DFT results

According to DFT-r2SCAN, InAgF5 [Immm, orthorhombic] has a formation energy relative to the convex hull of 74 meV/atom, a cohesive energy per atom of 3.48 eV/atom and a crystal density of 4.71 g/cm³.
According to r2SCAN+rVV10, C16H14Cr2O4Se [C2/c, monoclinic] has a formation energy relative to the convex hull of 311 meV/atom, a cohesive energy per atom of 5.02 eV/atom and a crystal density of 1.93 g/cm³.